[DFT-r2SCAN] YScPd2Ga2 (P-3m1): unscreened plasma energy of free electrons = 4.79 eV, least unscreened plasma energy over polarisations = 4.56 eV, lowest plasmon = 6.80 eV, plasmonic quality −ε1/ε2 at 633 nm = 0.29, sunlight absorbed by an opaque piece = 41 %, daylight through a 10 nm film = 40 %
[r²SCAN+rVV10] Y2NBrCl (P3m1): nearest neighbours (Y–N) = 2.45 Å, nearest neighbours (Y–Cl) = 2.73 Å, nearest neighbours (Y–Br) = 2.85 Å
[r²SCAN + spin-orbit coupling] aluminum nitride (AlN) (Fm-3m): r2SCAN gap with the coupling = 5.51 eV; vs experimental value: AlN (P63mc): band gap = 6.02 eV (298 K, direct)
[DFT-r2SCAN] Rh4In3Sn (I4/mmm): states at the Fermi level per eV per atom of its element (Rh 4d) = 0.40, states at the Fermi level per eV per atom of its element (In 5s) = 0.033, states at the Fermi level per eV per atom of its element (In 5p) = 0.16, states at the Fermi level per eV per atom of its element (Sn 5s) = 0.053, states at the Fermi level per eV per atom of its element (Sn 5p) = 0.20
[r²SCAN+rVV10] rhombohedral PtCoO2(0001) grown on hexagonal Zr(0001): work of separation = 7.15 J/m², shortest distance across = 2.50 Å, contact potential = 0.93 eV
[DFT-HSE06] Cs4H4Se3S (Cm): computed band gap = 3.80 eV
[r²SCAN+U] CsK2PuBr6 (P2_1/c): quadrupole coupling size (K) = 1.81 MHz, highest NQR line (K) = 1.01 MHz
[DFT-HSE06] HfRhNiCu (Pmmm), +1.6% biaxial strain in the (001) plane: lowest optical phonon at the zone centre (negative if imaginary) = 124.0 cm⁻¹